silver metaborate (space group I-42d)
functional: WC
cell volume V: 146.6 Å³
number of atoms in the cell: 16

CuAu-ordered AlGaAs2
functional: GFN1-xTB (tight binding)
cell volume V: 91.24 Å³
number of formula units Z: 1

Cu2P (space group Fm-3m)
functional: r²SCAN+SOC
cell volume V (Z = 4): 161.4 Å³

GaLa3N (space group Pm-3m)
functional: r²SCAN+rVV10
cell volume V (Z = 1): 128.8 Å³

Zr2HfIn3 (space group P4/mmm)
functional: LDA
cell volume V: 122.3 Å³
number of atoms in the cell: 6

SbOCl2Br (space group C2/m)
functional: HSE06+D3(BJ)
cell volume V (Z = 4): 469.9 Å³

Sn2Rb2O3 (space group R-3m)
functional: r2SCAN
cell volume V (hexagonal axes, 21 atoms): 490.8 Å³

filled beta-cristobalite-type TaCsN2
functional: r2SCAN
cell volume V (32 atoms): 701.4 Å³
volume per atom: 21.92 Å³

IrLaSi (space group I41md)
functional: PBE
cell volume V (Z = 4): 262.8 Å³

MgSc2O4 (space group R3m)
functional: rigid-ion Morse (force field)
cell volume V (hexagonal axes): 263.1 Å³
number of atoms in the cell: 21
volume per atom: 12.53 Å³

GaAlIn2O6 (space group Pm)
functional: PBE
cell volume V: 116.0 Å³
number of atoms in the cell: 10

calcite LuBO3 (space group R-3c)
functional: PET-OMAD-S (machine-learned potential)
cell volume V (hexagonal axes, Z = 6): 347.8 Å³

RhGe4 (space group P3121)
functional: r2SCAN
cell volume V: 262.0 Å³
number of atoms in the cell: 15

Ga2Y (space group P6/mmm)
functional: r2SCAN
cell volume V: 62.41 Å³
number of atoms in the cell: 3

tiemannite (mercuric selenide)
functional: r2SCAN
cell volume V (8 atoms): 237.6 Å³

Sr3CaS4 (space group Cmmm)
functional: HSE06
cell volume V: 423.3 Å³
number of formula units Z: 2
volume per atom: 26.46 Å³